Simulation summary

weberite Ca2Sb2O7, Sb_i by r²SCAN with HSE06 band edges (remark: further charges may be stable) => number of singly occupied orbitals in the +5 charge state 0.00, number of singly occupied orbitals in the +3 charge state 0.00, number of singly occupied orbitals in the +2 charge state 1, number of singly occupied orbitals in the +1 charge state 0.00
UHSeI in R3m by r²SCAN+rVV10 => opposite-spin valence band edge below the VBM 1.04 eV, opposite-spin conduction band edge above the CBM 1.30 eV
SnGe4C in I-4m2 by HSE => lowest zone-center optical phonon frequency (negative if imaginary) 58.71 cm-1
ordered Mg0.5Zn0.5Ir2Ga in P4/mmm by r²SCAN => calculated band gap with SOC 0.00 eV
Zn2HgSe3 in Cc, mobile holes (h⁺) by HSE06+SOC => maximum power factor divided by relaxation time at room temperature 6.5 ×10¹⁰ W/(m K² s), maximum power factor divided by relaxation time at 600 K 22 ×10¹⁰ W/(m K² s), maximum power factor divided by relaxation time at 900 K 42 ×10¹⁰ W/(m K² s)
KSbP2S6 in P21 by r²SCAN => EFG Vzz (K) -0.43 ×10²¹ V/m², (Vxx − Vyy)/Vzz at the K site 0.69, absolute value of the nuclear quadrupole coupling constant of potassium 0.622 MHz, highest K NQR frequency 0.334 MHz, EFG Vzz (Sb) -16.3 ×10²¹ V/m², (Vxx − Vyy)/Vzz at the Sb site 0.12
Sc3Ag2Ga in P4/mmm by r²SCAN => σ_abs/V for a small spherical nanoparticle in water at λ = 400–700 nm 22 μm²/μm³, σ_abs/V for a small spherical nanoparticle in water at λ = 700–1350 nm 7.0 μm²/μm³
Ag8Mg2Sc in C2/m by r²SCAN => real permittivity ε′ at 633 nm -15, Im(ε) at 633 nm 18
Ti5La4Ca2O18 in R-3m by r²SCAN => volume 11.9 A^3/atom
Cu5Sc6 in Immm by r²SCAN => average net Bader charge per Sc atom 1.42 e, average net Bader charge per Cu atom -1.70 e
Sc5ZrIn6 in Immm by r²SCAN => d ln M/d ln V 0.44, modulus of hydrostatic compression 74.0 GPa
AsF3 in Cmcm by HSE06+D3 => volumetric mass density 3.804 g/cm3, mean nearest-neighbor separation 1.887 angstrom, cell length a 3.202 angstrom, unit-cell parameter b 8.946 angstrom, cell parameter along the c axis 8.041 angstrom, As-site bond length averaged over the 9 nearest neighbours 2.521 angstrom
Ga2BaSiSe6 in P1 by r²SCAN+rVV10 => volumetric mass density 4.94 g/cm3, decomposition energy (negative if stable) -11 meV per atom, E_coh per atom 3.99 eV atom⁻¹; vs observed: Ga2BaSiSe6 (trigonal, R3): density = 4.984 g/cm³ (calculated from X-ray cell)
cubic TiRu(110)/cubic SiGe(110) stack by r²SCAN+rVV10 with HSE06 band edges (remark: this method failed a lab check: a barrier's change between two metals on one substrate) => Schottky barrier to the conduction band 0.664 eV, Schottky barrier to the valence band 0.344 eV
Bi4AuPd in I4/mcm by r²SCAN+rVV10 => reflectivity (450 nm) 63 %, reflectivity (550 nm) 64 %, reflectivity (633 nm) 65 %, reflectivity (650 nm) 65 %
PaLuBa2O6 in Fm-3m by r²SCAN => E_above_hull 20 meV per atom, E_coh per atom 6.81 eV atom⁻¹, volumetric mass density 7.78 g/cm3, heat of formation with spin-orbit effects included -3.637 eV atom⁻¹
Zr2MnRh in Fm-3m by r²SCAN => calculated band gap Eg 0.00 eV
CuCrTeO6 in P42nm by r²SCAN+U => density of states at the Fermi level with spin-orbit coupling 0.22 per eV per atom
Ga4Co2Mn in P4/mmm by r²SCAN => bulk elastic modulus 110 GPa
Ga4Sb2O9 in Pbam by r²SCAN => EFG Vzz (Sb) -35.7 ×10²¹ V/m², (Vxx − Vyy)/Vzz at the Sb site 0.09, absolute value of the nuclear quadrupole coupling constant of antimony 469 MHz, highest Sb NQR frequency 141 MHz
LaMg6Sn2 in P4/mmm by r²SCAN => per-atom electron population of the occupied Sn(5p) states 3.6, centre of gravity of the occupied Sn 5p states with respect to the Fermi energy -2.62 eV
V2TaSiC4 in P3m1, (10-10) plane strained biaxially by +1% by r²SCAN+SOC => calculated band gap Eg 0.00 eV
EuIBr in Pnma by r²SCAN+rVV10 => lattice vibrational free energy at 50 K 14 meV per atom, lattice vibrational free energy at 100 K 5 meV per atom, lattice vibrational free energy at 200 K -28 meV per atom, lattice vibrational free energy at 298 K -73 meV per atom, lattice vibrational free energy at 600 K -257 meV per atom, lattice vibrational free energy at 1000 K -561 meV per atom
CmO2 in Fm-3m, (111) plane strained biaxially by -1% by GGA-PBEsol (remark: doubtful) => calculated band gap Eg 0.00 eV